DFT results

r2SCAN gives CoPdNi3 (Cm, no. 8) (remark: another spin order may be lower) a magnetic moment per formula unit of 4.46 μB.

r²SCAN+rVV10 gives CaLaPd (Cmcm, no. 63) a total spin moment per formula unit of 0.00 μB.

vdW-DF2 predicts that Mg2VI6 (P-31m) (remark: other calculations of this phase find no net moment) has a total spin moment per formula unit of 3.00 μB.

HSE06 predicts that manganese gallate (P-3m1, no. 164) (remark: not the ground state) has a net moment of 4.95 μB/formula unit.

r²SCAN+rVV10 gives Cs2Bi2O5 (Imma, no. 74) a total spin moment of 0.00 μB/formula unit.

r2SCAN gives Zr2V2FeCo (C2/m) a total magnetic moment of 0.00 μB per formula unit.

r2SCAN predicts that Zr4FePd (P4/mmm, no. 123) (remark: another spin order may be lower) has a total magnetization per formula unit of 1.21 μB.

PBEsol predicts that Co2Pt (Cm, no. 8) has a magnetic moment per formula unit of 3.86 μB.

r2SCAN predicts that ZrMoGe (I4/mmm, no. 139) has a total magnetic moment of 0.00 μB/formula unit.

r2SCAN gives Ta18N29 (Amm2) a magnetic moment of 0.00 μB/formula unit.

r2SCAN predicts that Fe11CoB4 (Pm) (remark: another spin order may be lower) has a total magnetization per formula unit of 27.65 μB.

r²SCAN+rVV10 predicts that CsZnPS4 (P2_1, no. 4) has a total magnetic moment per formula unit of 0.00 μB.

r2SCAN gives molybdenum borocarbide (Cmcm, no. 63) a net magnetic moment of 0.00 μB/formula unit.

r2SCAN predicts that VRh6Zn (P4/mmm, no. 123) has a total magnetic moment per formula unit of 0.00 μB.

r2SCAN predicts that strontium orthostannate (P4_2/ncm, no. 138) has a net magnetic moment of 0.00 μB/formula unit.

r2SCAN gives MnFeSb (F-43m, no. 216) a total spin moment of 2.00 μB per formula unit.

r2SCAN predicts that La2GdSi2 (P4/mbm, no. 127) has a net moment per formula unit of 0.00 μB.

PBE predicts that Rb2LiFeF6 (P-3m1, no. 164) (remark: other calculations of this phase find no net moment) has a total magnetic moment of 5.0 μB per formula unit.

PBEsol predicts that Co8Ni (I4/mmm, no. 139) has a magnetic moment per formula unit of 13.52 μB.

r2SCAN predicts that Hf2ZrC3 (P-3m1, no. 164) has a total magnetic moment per formula unit of 0.00 μB.

r²SCANh predicts that Na2TiTeO6 (R3, no. 146) has a total magnetic moment per formula unit of 0.00 μB.

PBE+U gives Li4Cr2O5 (Fddd, no. 70) a total magnetization per formula unit of 0.00 μB.

PBEsol gives Cr2AlSbSe6 (R3, no. 146) (remark: another spin order may be lower) a net moment per formula unit of 6.0 μB.

HSE03 predicts that FeAu2In (Pmmm) has a magnetic moment of 0.00 μB/formula unit.

r2SCAN gives La2Y3In (Cmmm, no. 65) a total magnetization per formula unit of 0.00 μB.

r2SCAN predicts that CuZn14Al9V8N32 (P1, no. 1) has a net moment per formula unit of 0.00 μB.

r2SCAN predicts that LaPdSb2 (P4/nmm) has a magnetic moment of 0.00 μB/formula unit.

r2SCAN predicts that FeN (F-43m) has a magnetic moment of 0.00 μB per formula unit.

r2SCAN gives Co15B16As (Cm, no. 8) (remark: the magnetic order is undecided) a total spin moment per formula unit of 0.76 μB.

r2SCAN predicts that Li2VRhAs2 (P-4m2, no. 115) has a total spin moment per formula unit of 0.00 μB.

r²SCAN+rVV10 predicts that Sr2ScAlO5 (Ima2, no. 46) has a magnetic moment per formula unit of 0.00 μB.

r2SCAN predicts that Hf2NbC3 (P6_3/mmc, no. 194) has a magnetic moment of 0.00 μB/formula unit.